Calculated properties

## cesium cobaltinitrite (Cs3Co(NO2)6) (space group Fm-3, no. 202)
r²SCAN+U results
ΔE_hull: 93 meV atom⁻¹
calculated density: 3.45 g cm⁻³

## CaMnPa2O8 (space group Cmmm)
r²SCAN results
ΔE_hull: 185 meV atom⁻¹
E_coh: 6.63 eV/atom
calculated density: 7.02 g cm⁻³
formation energy per atom including spin-orbit coupling: -3.248 eV/atom

## Rb2PbCeSe4 (space group P2/m, no. 10)
r²SCAN+rVV10 results
ΔE_hull: 6 meV atom⁻¹
E_coh: 3.96 eV/atom
calculated density: 5.36 g cm⁻³
formation energy per atom including spin-orbit coupling: -1.443 eV/atom

## Rb2SiBrCl5 (space group I4mm)
r²SCAN+rVV10 results
ΔE_hull: 18 meV atom⁻¹
E_coh: 3.38 eV/atom
calculated density: 3.17 g cm⁻³